At the r2SCAN level, rhombohedral HoZnPO in R-3m, #166 shows an EFG tensor eigenvalue V_zz for Zn of 3.73 ×10²¹ V/m², an EFG asymmetry parameter η at the Zn site of 0.00, a magnitude of the Zn quadrupole coupling constant of 11.0 MHz and a highest NQR transition frequency for Zn of 3.30 MHz.
According to PBEsol, Ti6N2O in P-31m has a softest optical mode frequency at q = 0 (negative if unstable) of 188.6 cm-1.
At the r²SCAN+rVV10 level, monoclinic CaSeO4·2H2O in C2/c, #15 shows a c_v at 298 K of 0.829 kJ/(kg K).
According to LDA, orthorhombic Co2RhAl3 in Cmmm, #65 has a theoretical band gap of 0.00 eV.